Calculated properties

trigonal Ta2NbMoCo8 (space group P3m1) by r²SCAN (remark: another spin order may be lower) -> total spin moment 15.03 μB/formula unit
Y5Bi2 (space group C2/c) by r2SCAN+rVV10 -> total spin moment 2.70 μB/formula unit
rhombohedral CsLuS2 (space group R-3m) by r2SCANh -> total spin moment 0.00 μB/formula unit
Li2Zn2GaAlAs4 (space group I-42m) by r²SCAN -> total spin moment 0.00 μB/formula unit
orthorhombic MnFeGe (space group Cmcm) by r²SCAN (remark: doubtful: this method may have relaxed the cell to another structure than the given one; another spin order may be lower) -> total spin moment 5.32 μB/formula unit
cubic K2NaOsO6 (space group Fm-3m) by r²SCAN -> total spin moment 1.0 μB/formula unit
MgFe9Ga2 (space group P-3m1) by r²SCAN -> total spin moment 22.43 μB/formula unit
orthorhombic MgBeSe2 (space group Pna2_1) by r²SCAN -> total spin moment 0.00 μB/formula unit
orthorhombic Pt6AuZn5 (space group Immm) by r²SCAN -> total spin moment 0.00 μB/formula unit
Ag3CuF6 (space group P21/c) by r2SCAN+rVV10 -> total spin moment 0.00 μB/formula unit
double perovskite barium magnesium tungstate (space group Fm-3m) by GGA-PBEsol -> total spin moment 0.00 μB/formula unit
monoclinic Fe2Ru2CuGa7 (space group C2) by r²SCAN -> total spin moment 0.00 μB/formula unit
monoclinic Ta4Nb4Cr12Co3Ni (space group C2/m) by GGA-PBEsol (remark: another spin order may be lower) -> total spin moment 1.97 μB/formula unit
tetragonal cesium selenocyanate (CsSeCN) (space group P4mm) by r2SCAN+rVV10 -> total spin moment 0.00 μB/formula unit
hexagonal Fe6GeSi (space group P-6m2) by r²SCAN -> total spin moment 14.8 μB/formula unit
cubic Fe6Al2O (space group Fm-3m) by GGA-PBEsol (remark: another spin order may be lower) -> total spin moment 7.71 μB/formula unit
InSiTe3 (space group R-3) by r2SCAN+rVV10 -> total spin moment 0.00 μB/formula unit
Ca2V2O7 (space group P-1) by PBE+U -> total spin moment 0.00 μB/formula unit
tetragonal Mg2Co2Pb (space group P4/mbm) by r²SCAN (remark: another spin order may be lower) -> total spin moment 2.86 μB/formula unit
Cr17FeSi36 (space group P4/mmm) by r²SCAN (remark: the magnetic order is undecided) -> total spin moment 1.49 μB/formula unit
trigonal Tl4PbO3 (space group P3m1) by HSE06 -> total spin moment 0.00 μB/formula unit
trigonal Cu4ZnAl5 (space group P-3m1) by r²SCAN -> total spin moment 0.00 μB/formula unit
trigonal FeNiO2 (space group P3m1) by GGA-PBEsol (remark: another spin order may be lower) -> total spin moment 5.98 μB/formula unit
monoclinic LaMnF6 (space group P2_1/m) by r2SCAN+U (remark: the magnetic order is undecided) -> total spin moment 4.0 μB/formula unit
Ti4CoCu8Al3 (space group P4/mmm) by GGA-PBEsol (remark: another spin order may be lower) -> total spin moment 3.48 μB/formula unit
triclinic C12H14MnN4O14 (space group P-1) by rVV10 -> total spin moment 5.00 μB/formula unit
trigonal Bi2Te (space group P-3m1) by LDA -> total spin moment 0.00 μB/formula unit
hexagonal TaVSi (space group P-62m) by r²SCAN -> total spin moment 1.25 μB/formula unit
CaGa3Si (space group I4mm) by r²SCAN -> total spin moment 0.00 μB/formula unit
tetragonal Sr2Fe3PoO6 (space group P4_2/mmc) by r²SCAN (remark: the magnetic order is undecided) -> total spin moment 0.00 μB/formula unit
rhombohedral RbPuF6 (space group R-3) by r²SCAN -> total spin moment 3.00 μB/formula unit
Mg2Zn3SeS4 (space group I-4m2) by HSE06 -> total spin moment 0.00 μB/formula unit